DFT results

| crystal | symmetry | theory | remark | result |
|---|---|---|---|---|
| inverse Heusler CoTi2Si | - | HSEsol | doubtful | largest spin moment on one atom 1.706 μB |
| Nb2Ac5O12 | No. 12 | DFT (r2SCAN) | - | hole mass (along b) 5.2 m_e |